Computed values

Q: What does GAM give for Ga2PN (P4/mmm)?
A: The volume of the unit cell (4 atoms) is 55.28 Å³ and the volume per atom is 13.82 Å³.

Q: What does Stillinger-Weber (force field) give for Cd6S5Se (C222)?
A: The volume of the unit cell is 607.0 Å³ and the number of atoms in the cell is 24.

Task: estimate the PBE+D3 result for orthorhombic osmium diboride.
Answer: volume of the unit cell (6 atoms) 54.24 Å³

Task: estimate the HSE06 result for Ba4Pd4Li3AgZn4 (R3m).
Answer: volume of the unit cell (hexagonal axes, 48 atoms) 1209 Å³

Task: estimate the MACE-MPA-0 (machine-learned potential) result for Mg2SiGeO6 (Cm) (remark: doubtful: it relaxed to a cell whose proportions differ from the given one's by over 8%).
Answer: volume of the unit cell 230.1 Å³ and number of formula units Z 2

Q: What does r²SCAN+rVV10 give for NaAgSnBr6 (P312)?
A: The volume of the unit cell (9 atoms) is 268.3 Å³.

Task: estimate the r2SCAN result for diaspore (aluminium oxyhydroxide) (Pnma).
Answer: volume of the unit cell 117.4 Å³, number of atoms in the cell 16 and volume per atom 7.340 Å³

Task: estimate the r2SCAN result for GaMoO2 (P2_1/m).
Answer: volume of the unit cell (Z = 6) 284.6 Å³ and volume per atom 11.86 Å³

Task: estimate the r2SCAN result for beryllium selenide (P6_3/mmc).
Answer: volume of the unit cell 59.36 Å³ and number of atoms in the cell 4

Task: estimate the LDA result for K2SI3Br3 (Fmm2).
Answer: volume of the unit cell (Z = 4) 1092 Å³ and volume per atom 30.34 Å³

Q: What does SevenNet-0+D3(BJ) (machine-learned potential) give for HfWO5 (I4mm)?
A: The volume of the unit cell (14 atoms) is 273.8 Å³.

Q: What does r²SCAN+rVV10 give for K3NaAg2As2 (Pm)?
A: The volume of the unit cell is 220.3 Å³, the number of atoms in the cell is 8 and the volume per atom is 27.54 Å³.

Task: estimate the r2SCAN result for Sr6Ag5Au (Cmmm).
Answer: volume of the unit cell (Z = 2) 700.8 Å³

Q: What does r2SCAN give for TaW2Mo2 (C2/m)?
A: The volume of the unit cell is 162.1 Å³, the number of formula units Z is 2 and the volume per atom is 16.21 Å³.

Q: What does OFR2 give for AuNi (Pm-3m)?
A: The volume of the unit cell is 27.36 Å³ and the number of atoms in the cell is 2.

Q: What does r²SCAN+rVV10 give for CaAg2O4 (I4_1/a)?
A: The volume of the unit cell is 349.4 Å³ and the number of formula units Z is 4.

Task: estimate the r²SCAN+rVV10 result for BaPbTa2S6 (P4/mmm).
Answer: volume of the unit cell (Z = 1) 223.8 Å³

Task: estimate the PBEsol result for AgFe2SbTe4 (C2).
Answer: volume of the unit cell (16 atoms) 463.3 Å³

Q: What does r²SCAN+SOC give for radium fluoride (Fm-3m)?
A: The volume of the unit cell (12 atoms) is 260.4 Å³ and the volume per atom is 21.70 Å³.

Task: estimate the MACE-MPA-0 (machine-learned potential) result for Tl2LiAgIBrCl2 (Pmm2).
Answer: volume of the unit cell (8 atoms) 252.1 Å³

Task: estimate the r2SCAN result for V2MoC3 (C2/m).
Answer: volume of the unit cell (Z = 4) 225.8 Å³ and volume per atom 9.410 Å³

Task: estimate the BEEF-vdW result for Sr4BiMoH4 (Cmmm).
Answer: volume of the unit cell (Z = 2) 484.5 Å³ and volume per atom 24.23 Å³

Task: estimate the HSE06 result for zinc-blende mercury selenide.
Answer: volume of the unit cell (Z = 4) 236.6 Å³ and volume per atom 29.58 Å³

Q: What does r2SCAN give for LaGa2Ge2 (I4/mmm)?
A: The volume of the unit cell (Z = 2) is 212.2 Å³ and the volume per atom is 21.22 Å³.